Computed values

Compound, Symmetry, Theory, Result
half-Heusler TiNiSn, F-43m, "PBEsol, at 300 K with vibrations, on the crystal relaxed again in that", unit cell volume (Z = 4) 204.1 Å³
Zn8S7Se, "P3m1, #156", DFT (PBEsol), unit cell volume 313.9 Å³; number of atoms in the cell 16; volume per atom 19.62 Å³
Pb4SnSe5, I4/mmm, PET-OMat-S (machine-learned potential), unit cell volume 592.1 Å³; number of formula units Z 2
Ba2AgIO6, Fm-3m, r²SCAN+rVV10, conventional cell volume (40 atoms) 597.2 Å³
GaCoNa2O4, "R-3m, #166", r²SCAN+U, "unit cell volume (hexagonal axes, 24 atoms) 233.8 Å³"
ZnHgSeTe, "R3m, #160", DFT (LDA), volume of the conventional unit cell (hexagonal axes) 326.5 Å³; number of atoms in the cell 12
rock-salt tin monosulfide, -, DFT (PBE), unit cell volume (Z = 4) 199.5 Å³
MgGa2GeO6, R-3, MACE-MPA-0 (machine-learned potential), "unit cell volume (hexagonal axes, 30 atoms) 322.7 Å³"
Al2Ni2Y, "I4/mmm, #139", DFT (PBEsol), cell volume (Z = 2) 159.1 Å³; volume per atom 15.91 Å³
MoZrO5, "Pnma, #62", r²SCAN+rVV10, unit-cell volume 538.2 Å³; number of formula units Z 4
calcium orthostannate, "I4/mmm, #139", DFT (PBEsol), unit cell volume 191.9 Å³; number of atoms in the cell 14
Cd3F2Br4, "I4/mmm, #139", DFT (PBEsol), unit cell volume 531.7 Å³; number of atoms in the cell 18; volume per atom 29.54 Å³
PbCdSn2Se4, P2/m, DFT (LDA), conventional cell volume (8 atoms) 201.0 Å³
Sc2SnS, R-3m, PET-OMAD-S (machine-learned potential), "cell volume (hexagonal axes, 12 atoms) 239.8 Å³"
copper, "Fm-3m, #225", RPBE, unit cell volume 50.03 Å³; number of atoms in the cell 4
NiNa2RbO2, "I4/mmm, #139", DFT (PBEsol), unit cell volume 200.4 Å³; number of atoms in the cell 12
InGaAsSb, "Pmm2, #25", DFT (r2SCAN), unit cell volume 114.4 Å³; number of atoms in the cell 4
iron monoaluminide, "Pm-3m, #221", DFT (PBE), unit cell volume 23.74 Å³; number of atoms in the cell 2
Ag2Mg5Ca, "Immm, #71", PET-OMat-S (machine-learned potential), unit cell volume 372.4 Å³; number of formula units Z 2
Cd13Cs, "Fm-3c, #226", PET-OMat-S (machine-learned potential), unit cell volume 2840 Å³; number of atoms in the cell 112
vacancy-ordered double perovskite rubidium hexabromostannate, -, r²SCANh, conventional cell volume 1242 Å³; number of formula units Z 4
PtIr, "I41/amd, #141", DFT (r2SCAN), unit cell volume 117.7 Å³; number of atoms in the cell 8; volume per atom 14.71 Å³
Cu2SrO3, "Cmmm, #65", SevenNet-0 (machine-learned potential), cell volume (Z = 2) 163.3 Å³
TaScSr2O6, "P4/mmm, #123", PET-OMat-S+D3(BJ) (machine-learned potential), unit cell volume (Z = 1) 134.0 Å³